Calculations on NbRuCoAl in Pmmm with HSE06 yield a unit cell volume (Z = 1) of 56.28 Å³.
With r2SCAN, we obtain for LuNi2Sb in P6_3/mmc a cell volume (8 atoms) of 133.7 Å³.
Calculations on Cd2AsI in P-6m2 with r2SCAN yield a cell volume V of 109.8 Å³, a number of atoms in the cell of 4 and a volume per atom of 27.45 Å³.
Calculations on inverse perovskite La3InO with PBEsol yield a cell volume of 125.7 Å³ and a number of formula units Z of 1.
Calculations on Zn4TeSe3 in I-42m with HSE06 yield a unit cell volume of 392.6 Å³ and a number of atoms in the cell of 16.
With HSE06, we obtain for Pb4Sn2S2TeSe3 in Cm a unit cell volume (24 atoms) of 694.7 Å³.
With HSE06, we obtain for ScZrNiZn in P4mm a cell volume of 69.23 Å³ and a number of atoms in the cell of 4.
Calculations on VMo2AlN4 in P3m1 with PET-OMAD-S (machine-learned potential) yield a cell volume of 89.22 Å³ and a number of formula units Z of 1.
Calculations on CrTaO4 in I41md with r2SCAN+U yield a volume of the unit cell (Z = 4) of 261.6 Å³ and a volume per atom of 10.90 Å³.
Calculations on C10H2CuF12O4 in P-1 with r2SCAN+D3(BJ) (remark: doubtful: two programs disagree under rVV10) yield a volume of the conventional unit cell of 336.2 Å³ and a number of atoms in the cell of 29.
Calculations on Ta3W5 in P4/mmm with MACE-MPA-0 (machine-learned potential) yield a cell volume (8 atoms) of 134.3 Å³.
Calculations on LiMn2IO6 in R3 with r2SCAN+rVV10 yield a unit cell volume (hexagonal axes) of 336.9 Å³, a number of atoms in the cell of 30 and a volume per atom of 11.23 Å³.
Calculations on Pb4HgSSe4 in R3m with r2SCAN+SOC yield a volume of the unit cell (hexagonal axes) of 1079 Å³ and a number of atoms in the cell of 30.
With r2SCAN, we obtain for In3Ga2Sn4 in C2/c a volume of the conventional unit cell of 953.3 Å³ and a number of atoms in the cell of 36.
Calculations on LuScO2I2 in Pma2 with optB86b-vdW yield a conventional cell volume (12 atoms) of 271.0 Å³.
Calculations on Ba4CaMgSi8B4O28 in Cm with PBE0 yield a volume of the conventional unit cell of 1208 Å³ and a number of atoms in the cell of 92.